DFT (r2SCAN) gives BaAu2GaAl (P4/nmm) a bare conduction-electron plasma energy E$_p$ of 4.50 eV, a minimum unscreened ħω_p over polarizations of 3.13 eV, a lowest plasmon frequency of 10.58 eV, a negative of the ratio of the real to the imaginary part of the permittivity at 633 nm of 0.93, a fraction of incident sunlight absorbed by an opaque specimen of 31 % and a daylight transmittance of a 10 nm film of 30 %.

DFT (r2SCAN) gives VWSi$_4$ (C2/m, monoclinic) a bare conduction-electron plasma energy E$_p$ of 3.87 eV, a minimum unscreened ħω_p over polarizations of 3.01 eV, a lowest plasmon frequency of 21.58 eV, a fraction of incident sunlight absorbed by an opaque specimen of 55 %, a daylight transmittance of a 10 nm film of 25 % and a hyperbolic bandwidth of 0.00 eV.

DFT (r2SCAN) predicts that Mn$_2$Pt$_5$Cu (I4/mmm, tetragonal) has a bare conduction-electron plasma energy E$_p$ of 5.38 eV, a minimum unscreened ħω_p over polarizations of 4.76 eV, a negative of the ratio of the real to the imaginary part of the permittivity at 633 nm of 0.07, a fraction of incident sunlight absorbed by an opaque specimen of 36 %, a daylight transmittance of a 10 nm film of 17 % and a hyperbolic bandwidth of 0.00 eV.

DFT (r2SCAN) predicts that Nb$_6$PtGe (Pm$\bar{3}$, cubic) has a bare conduction-electron plasma energy E$_p$ of 3.11 eV, a lowest plasmon frequency of 20.76 eV, a negative of the ratio of the real to the imaginary part of the permittivity at 633 nm of 0.23, a fraction of incident sunlight absorbed by an opaque specimen of 34 %, a daylight transmittance of a 10 nm film of 14 % and an absorptive part ε$_2$ of the interband dielectric function averaged from 800 to 2500 nm of 61.

DFT (r2SCAN) predicts that SrPdAl$_2$ (Cmcm, orthorhombic) has a bare conduction-electron plasma energy E$_p$ of 4.53 eV, a minimum unscreened ħω_p over polarizations of 3.59 eV, a lowest plasmon frequency of 12.34 eV, a negative of the ratio of the real to the imaginary part of the permittivity at 633 nm of 0.60, a fraction of incident sunlight absorbed by an opaque specimen of 40 % and a daylight transmittance of a 10 nm film of 46 %.

DFT (r2SCAN) predicts that Ti$_2$Mo (C2/m, monoclinic) has a bare conduction-electron plasma energy E$_p$ of 3.60 eV, a minimum unscreened ħω_p over polarizations of 3.34 eV, a lowest plasmon frequency of 10.02 eV, a negative of the ratio of the real to the imaginary part of the permittivity at 633 nm of 0.04, a fraction of incident sunlight absorbed by an opaque specimen of 39 % and a daylight transmittance of a 10 nm film of 20 %.

DFT (r2SCAN) gives Mg2Pt3Al2 (R-3m) a bare conduction-electron plasma energy E$_p$ of 5.41 eV, a minimum unscreened ħω_p over polarizations of 2.21 eV, a lowest plasmon frequency of 16.85 eV, a negative of the ratio of the real to the imaginary part of the permittivity at 633 nm of 0.20, a fraction of incident sunlight absorbed by an opaque specimen of 38 % and a daylight transmittance of a 10 nm film of 23 %.

DFT (r2SCAN) predicts that Y$_2$ZnAl$_2$ (Immm, orthorhombic) has a bare conduction-electron plasma energy E$_p$ of 3.87 eV, a minimum unscreened ħω_p over polarizations of 2.42 eV, a lowest plasmon frequency of 13.41 eV, a negative of the ratio of the real to the imaginary part of the permittivity at 633 nm of 0.22, a fraction of incident sunlight absorbed by an opaque specimen of 45 % and a daylight transmittance of a 10 nm film of 33 %.

DFT (r2SCAN) gives SrCaPdSi$_3$ (Fmmm, orthorhombic) a bare conduction-electron plasma energy E$_p$ of 3.05 eV, a minimum unscreened ħω_p over polarizations of 1.87 eV, a lowest plasmon frequency of 13.60 eV, a fraction of incident sunlight absorbed by an opaque specimen of 56 %, a daylight transmittance of a 10 nm film of 39 % and a hyperbolic bandwidth of 0.05 eV.

r2SCAN+rVV10 gives RaAsF (Cmcm, orthorhombic) a bare conduction-electron plasma energy E$_p$ of 3.41 eV, a minimum unscreened ħω_p over polarizations of 0.18 eV, a lowest plasmon frequency of 2.20 eV, a width of the transparent region above the plasmon frequency of 0.77 eV, a fraction of incident sunlight absorbed by an opaque specimen of 66 % and a daylight transmittance of a 10 nm film of 94 %.

DFT (r2SCAN) gives InGaSn (I4mm, tetragonal) a bare conduction-electron plasma energy E$_p$ of 9.60 eV, a minimum unscreened ħω_p over polarizations of 7.85 eV, a lowest plasmon frequency of 12.48 eV, a negative of the ratio of the real to the imaginary part of the permittivity at 633 nm of 2.3, a fraction of incident sunlight absorbed by an opaque specimen of 11 % and a daylight transmittance of a 10 nm film of 11 %.

DFT (r2SCAN) predicts that Ta2CuP (P21/m) has a bare conduction-electron plasma energy E$_p$ of 2.78 eV, a minimum unscreened ħω_p over polarizations of 2.48 eV, a lowest plasmon frequency of 20.57 eV, a fraction of incident sunlight absorbed by an opaque specimen of 44 %, a daylight transmittance of a 10 nm film of 21 % and a hyperbolic bandwidth of 0.00 eV.

DFT (r2SCAN) gives Y$_2$ScNiCu$_2$Al$_3$ (Amm2, orthorhombic) a bare conduction-electron plasma energy E$_p$ of 3.91 eV, a minimum unscreened ħω_p over polarizations of 3.14 eV, a lowest plasmon frequency of 14.59 eV, a negative of the ratio of the real to the imaginary part of the permittivity at 633 nm of 0.02, a fraction of incident sunlight absorbed by an opaque specimen of 42 % and a daylight transmittance of a 10 nm film of 26 %.

DFT (r2SCAN) gives ZnGa$_4$Al$_5$ (Pmmm, orthorhombic) a bare conduction-electron plasma energy E$_p$ of 12.11 eV, a minimum unscreened ħω_p over polarizations of 11.78 eV, a lowest plasmon frequency of 14.74 eV, a negative of the ratio of the real to the imaginary part of the permittivity at 633 nm of 2.8, a fraction of incident sunlight absorbed by an opaque specimen of 8 % and a daylight transmittance of a 10 nm film of 7 %.

DFT (r2SCAN) gives YScGa4 (F-43m) a bare conduction-electron plasma energy E$_p$ of 4.17 eV, a lowest plasmon frequency of 14.48 eV, a fraction of incident sunlight absorbed by an opaque specimen of 41 %, a daylight transmittance of a 10 nm film of 13 % and an absorptive part ε$_2$ of the interband dielectric function averaged from 800 to 2500 nm of 27.

DFT (r2SCAN) predicts that PtAgB (R$\bar{3}$m, rhombohedral) has a bare conduction-electron plasma energy E$_p$ of 3.60 eV, a minimum unscreened ħω_p over polarizations of 2.87 eV, an interband absorption onset energy of 0.42 eV, a fraction of incident sunlight absorbed by an opaque specimen of 42 %, a daylight transmittance of a 10 nm film of 20 % and a hyperbolic bandwidth of 0.04 eV.

DFT (r2SCAN) predicts that YAu$_2$Si (Pnma, orthorhombic) has a bare conduction-electron plasma energy E$_p$ of 3.65 eV, a minimum unscreened ħω_p over polarizations of 3.09 eV, a lowest plasmon frequency of 13.39 eV, a fraction of incident sunlight absorbed by an opaque specimen of 47 %, a daylight transmittance of a 10 nm film of 21 % and a hyperbolic bandwidth of 0.00 eV.

DFT (r2SCAN) gives ScHfNi$_2$Sn$_2$ (P3m1, trigonal) a bare conduction-electron plasma energy E$_p$ of 2.56 eV, a minimum unscreened ħω_p over polarizations of 2.31 eV, a lowest plasmon frequency of 15.83 eV, a fraction of incident sunlight absorbed by an opaque specimen of 53 %, a daylight transmittance of a 10 nm film of 24 % and a hyperbolic bandwidth of 0.00 eV.

DFT (r2SCAN) gives Y5AuSe4 (I4/m) a bare conduction-electron plasma energy E$_p$ of 1.93 eV, a minimum unscreened ħω_p over polarizations of 1.47 eV, a lowest plasmon frequency of 11.91 eV, a negative of the ratio of the real to the imaginary part of the permittivity at 633 nm of 0.18, a fraction of incident sunlight absorbed by an opaque specimen of 53 % and a daylight transmittance of a 10 nm film of 49 %.

DFT (r2SCAN) gives TaMnFeGa (F-43m) a bare conduction-electron plasma energy E$_p$ of 3.12 eV, a lowest plasmon frequency of 18.92 eV, a fraction of incident sunlight absorbed by an opaque specimen of 48 %, a daylight transmittance of a 10 nm film of 23 % and an absorptive part ε$_2$ of the interband dielectric function averaged from 800 to 2500 nm of 32.

DFT (r2SCAN) gives BaPtIn$_3$ (P4/nmm, tetragonal) a bare conduction-electron plasma energy E$_p$ of 4.30 eV, a minimum unscreened ħω_p over polarizations of 2.89 eV, a lowest plasmon frequency of 10.93 eV, a negative of the ratio of the real to the imaginary part of the permittivity at 633 nm of 0.33, a fraction of incident sunlight absorbed by an opaque specimen of 39 % and a daylight transmittance of a 10 nm film of 26 %.

DFT (r2SCAN) gives Nb$_6$W$_2$Mo (C2/m, monoclinic) a bare conduction-electron plasma energy E$_p$ of 7.15 eV, a minimum unscreened ħω_p over polarizations of 6.54 eV, a lowest plasmon frequency of 10.58 eV, a negative of the ratio of the real to the imaginary part of the permittivity at 633 nm of 0.16, a fraction of incident sunlight absorbed by an opaque specimen of 32 % and a daylight transmittance of a 10 nm film of 18 %.

DFT (r2SCAN) gives CaPt$_4$Ga$_6$ (P$\bar{6}$m2, hexagonal) a bare conduction-electron plasma energy E$_p$ of 5.07 eV, a minimum unscreened ħω_p over polarizations of 4.09 eV, a lowest plasmon frequency of 15.01 eV, a negative of the ratio of the real to the imaginary part of the permittivity at 633 nm of 0.81, a fraction of incident sunlight absorbed by an opaque specimen of 30 % and a daylight transmittance of a 10 nm film of 31 %.

DFT (r2SCAN) gives TiIr4Zn3 (I4/mmm) a bare conduction-electron plasma energy E$_p$ of 5.56 eV, a minimum unscreened ħω_p over polarizations of 5.41 eV, a lowest plasmon frequency of 20.01 eV, a fraction of incident sunlight absorbed by an opaque specimen of 44 %, a daylight transmittance of a 10 nm film of 20 % and a hyperbolic bandwidth of 0.00 eV.